DFT results

Calculations on C1 K1 N1 (space group #59) with DFT-LDA yield an isotropic shear modulus μ (Hill approximation) of 6.99 GPa, a Young's modulus E in the Hill approximation of 18.99 GPa, a Poisson's ratio (Voigt–Reuss–Hill average) of 0.358, an aggregate compressional wave velocity VP of 4.215 km s⁻¹ and a transverse elastic wave velocity in the polycrystal of 1.983 km s⁻¹.